Calculated properties

Formula  Theory  Remark  Result
junction between CdTe and HgxCd1−xTe (x = 0.5) grown on Hg0.5Cd0.5Te(001)  HSE06 + spin-orbit coupling  -  electron barrier from the first layer into the second -0.588 eV; hole barrier from the first layer into the second -0.247 eV; calculated first layer's gap 1.262 eV; calculated second layer's gap 0.426 eV
junction between SrZrO3 and LaScO3 grown on KTaO3(001)  a dielectric-dependent hybrid + spin-orbit coupling  this method failed a lab check: barrier for electrons  electron barrier from the first layer into the second 0.862 eV
LaScO3/LaAl0.5In0.5O3 on LaAl0.5In0.5O3(001)  a dielectric-dependent hybrid + spin-orbit coupling  this method failed a lab check: barrier for electrons  electron barrier from the first layer into the second -0.028 eV
junction between AlxGa1−xN (x = 0.6875) and InxAl1−xN (x = 0.1875) grown on GaN(0001)  HSE06 + spin-orbit coupling  -  electron barrier from the first layer into the second -0.540 eV; calculated first layer's gap 4.447 eV
junction between GaP and GaAs1−xPx (x = 0.375) grown on GaP(110)  HSE06 + spin-orbit coupling  -  electron barrier from the first layer into the second -0.183 eV; hole barrier from the first layer into the second -0.520 eV; calculated first layer's gap 2.218 eV; calculated second layer's gap 1.515 eV
junction between GaSb and AlP1−xSbx (x = 0.875) grown on InAs(001)  HSE06 + spin-orbit coupling  -  electron barrier from the first layer into the second 0.278 eV; hole barrier from the first layer into the second 0.531 eV; calculated first layer's gap 0.610 eV; calculated second layer's gap 1.419 eV
junction between AlP1−xSbx (x = 0.125) and AlAs1−xPx (x = 0.4375) grown on GaP(001)  HSE06 + spin-orbit coupling  -  electron barrier from the first layer into the second 0.104 eV; hole barrier from the first layer into the second 0.176 eV; calculated first layer's gap 1.525 eV; calculated second layer's gap 1.806 eV
junction between AlP1−xSbx (x = 0.9375) and InAs grown on GaSb(001)  HSE06 + spin-orbit coupling  -  electron barrier from the first layer into the second -1.38 eV; hole barrier from the first layer into the second 0.158 eV; calculated first layer's gap 1.49 eV; calculated second layer's gap 0.263 eV
junction between AlAs1−xSbx (x = 0.5625) and AlAs1−xSbx (x = 0.3125) grown on InP(001)  HSE06 + spin-orbit coupling  -  electron barrier from the first layer into the second -0.126 eV; hole barrier from the first layer into the second 0.169 eV; calculated first layer's gap 1.480 eV; calculated second layer's gap 1.523 eV
junction between In0.875Al0.0625Ga0.0625Sb and InSb grown on InSb(001)  HSE06 + spin-orbit coupling  -  electron barrier from the first layer into the second -0.027 eV; hole barrier from the first layer into the second 0.007 eV; calculated first layer's gap 0.097 eV; calculated second layer's gap 0.077 eV
junction between Si and Ge1−xSnx (x = 0.125) grown on Ge(001)  HSE06 + spin-orbit coupling  -  electron barrier from the first layer into the second 0.692 eV; hole barrier from the first layer into the second -0.777 eV; calculated first layer's gap 0.469 eV
Si0.75Ge0.25/Ge on Si0.75Ge0.25(110)  HSE06 + spin-orbit coupling  -  electron barrier from the first layer into the second 0.203 eV; hole barrier from the first layer into the second -0.806 eV; calculated first layer's gap 1.035 eV; calculated second layer's gap 0.432 eV
junction between β-Al0.5In0.25Ga1.25O3 and β-(AlxGa1−x)2O3 (x = 0.25) grown on β-Ga2O3(010)  a dielectric-dependent hybrid + spin-orbit coupling  -  electron barrier from the first layer into the second 0.234 eV; calculated first layer's gap 5.172 eV; calculated second layer's gap 5.440 eV
junction between Al0.0625Ga0.9375As0.75P0.25 and AlAs1−xPx (x = 0.4375) grown on GaAs(001)  HSE06 + spin-orbit coupling  -  electron barrier from the first layer into the second -0.272 eV; hole barrier from the first layer into the second 0.617 eV; calculated first layer's gap 1.568 eV; calculated second layer's gap 1.914 eV
In0.0625Ga0.9375As0.625P0.375/In0.5Al0.3125Ga0.1875P on GaAs(001)  HSE06 + spin-orbit coupling  -  electron barrier from the first layer into the second 0.117 eV; hole barrier from the first layer into the second 0.536 eV; calculated first layer's gap 1.545 eV; calculated second layer's gap 2.198 eV
junction between CaZrxTi1−xO3 (x = 0.75) and YScO3 grown on CaZr0.75Ti0.25O3(001)  a dielectric-dependent hybrid + spin-orbit coupling  this method failed a lab check: barrier for electrons  electron barrier from the first layer into the second 2.012 eV
junction between In0.0625Al0.5Ga0.4375N and GaN grown on GaN(10−10)  HSE06 + spin-orbit coupling  -  electron barrier from the first layer into the second -0.284 eV; calculated first layer's gap 3.657 eV; calculated second layer's gap 3.222 eV
junction between β-Al1.25In0.25Ga0.5O3 and β-(AlxGa1−x)2O3 (x = 0.25) grown on β-Al1.25In0.25Ga0.5O3(−201)  a dielectric-dependent hybrid + spin-orbit coupling  -  electron barrier from the first layer into the second -0.420 eV; calculated first layer's gap 6.013 eV; calculated second layer's gap 5.535 eV
junction between InP and MgS1−xSex (x = 0.875) grown on InP(110)  HSE06 + spin-orbit coupling  this method failed a lab check: barrier for electrons  electron barrier from the first layer into the second 0.745 eV
ZnSe0.6875Te0.3125/Zn0.625Cd0.375S on GaAs(001)  HSE06 + spin-orbit coupling  -  electron barrier from the first layer into the second -0.356 eV; hole barrier from the first layer into the second 1.151 eV; calculated first layer's gap 1.835 eV; calculated second layer's gap 2.629 eV
junction between In0.4375Al0.1875Ga0.375As and InxGa1−xP (x = 0.9375) grown on GaAs(001)  HSE06 + spin-orbit coupling  -  electron barrier from the first layer into the second -0.001 eV; hole barrier from the first layer into the second 0.382 eV; calculated first layer's gap 1.073 eV; calculated second layer's gap 1.454 eV
InAs0.5P0.5/InP on InP(001)  HSE06 + spin-orbit coupling  -  electron barrier from the first layer into the second 0.232 eV; hole barrier from the first layer into the second 0.318 eV; calculated first layer's gap 0.834 eV; calculated second layer's gap 1.38 eV
InP/InAs0.3125P0.6875 on InP(001)  HSE06 + spin-orbit coupling  -  electron barrier from the first layer into the second -0.148 eV; hole barrier from the first layer into the second -0.216 eV; calculated first layer's gap 1.384 eV; calculated second layer's gap 1.020 eV
In0.5Al0.5As/In0.75Al0.25As0.75P0.25 on InP(110)  HSE06 + spin-orbit coupling  -  electron barrier from the first layer into the second -0.199 eV; hole barrier from the first layer into the second -0.094 eV; calculated first layer's gap 1.420 eV; calculated second layer's gap 1.126 eV
Al0.6875Ga0.3125As0.5Sb0.5/AlAs0.5625Sb0.4375 on InP(001)  HSE06 + spin-orbit coupling  -  electron barrier from the first layer into the second -0.205 eV; hole barrier from the first layer into the second 0.196 eV; calculated first layer's gap 1.562 eV; calculated second layer's gap 1.553 eV
junction between InxAl1−xAs (x = 0.75) and In0.3125Al0.6875As0.5Sb0.5 grown on GaP0.0625Sb0.9375(001)  HSE06 + spin-orbit coupling  -  electron barrier from the first layer into the second 0.804 eV; hole barrier from the first layer into the second -0.166 eV; calculated first layer's gap 0.708 eV; calculated second layer's gap 1.347 eV
junction between InxGa1−xP (x = 0.8125) and AlAs grown on GaAs(001)  HSE06 + spin-orbit coupling  -  electron barrier from the first layer into the second 0.217 eV; hole barrier from the first layer into the second 0.191 eV; calculated first layer's gap 1.56 eV; calculated second layer's gap 1.97 eV
junction between GaSb and InAs1−xSbx (x = 0.0625) grown on GaSb(001)  HSE06 + spin-orbit coupling  -  electron barrier from the first layer into the second -0.877 eV; hole barrier from the first layer into the second 0.496 eV; calculated first layer's gap 0.589 eV; calculated second layer's gap 0.208 eV
In0.1875Ga0.8125P/In0.4375Ga0.5625As0.6875P0.3125 on GaAs(001)  HSE06 + spin-orbit coupling  -  electron barrier from the first layer into the second -0.347 eV; hole barrier from the first layer into the second -0.364 eV; calculated first layer's gap 1.85 eV; calculated second layer's gap 1.14 eV
Zn0.25Mg0.75Se/CdS on InP(110)  HSE06 + spin-orbit coupling  -  electron barrier from the first layer into the second -0.963 eV; hole barrier from the first layer into the second -0.043 eV; calculated first layer's gap 3.093 eV; calculated second layer's gap 2.087 eV
junction between LaScO3 and KTaO3 grown on LaAl0.5Lu0.5O3(001)  a dielectric-dependent hybrid + spin-orbit coupling  this method failed a lab check: barrier for electrons  electron barrier from the first layer into the second -2.546 eV
junction between β-AlxIn1−xGaO3 (x = 0.75) and β-Al1.25In0.25Ga0.5O3 grown on β-Ga2O3(001)  a dielectric-dependent hybrid + spin-orbit coupling  -  electron barrier from the first layer into the second 0.202 eV; calculated first layer's gap 5.496 eV; calculated second layer's gap 5.923 eV